First-principles data

Bi1 S2 (C2/m, No. 12), carriers: holes / HSE06 with spin-orbit coupling where it matters, at 300 K / density-of-states mass of the holes in HSE06 0.98 mₑ